At the MACE-MPA-0+D3(BJ) (machine-learned potential) level, Ba3SrTaNbO9 in P3m1 shows a cell volume V of 237.6 Å³ and a number of formula units Z of 1.

At the HISS+SOC level, Hg₄CdSeTe₄ in No. 44 shows a cell volume V of 661.2 Å³ and a number of formula units Z of 2.

According to HSE06, chalcopyrite MgSnAs2 in I-42d has a cell volume V (Z = 4) of 442.6 Å³.

At the optB88-vdW level, WSnO₅ in No. 107 shows a cell volume V (Z = 2) of 270.0 Å³.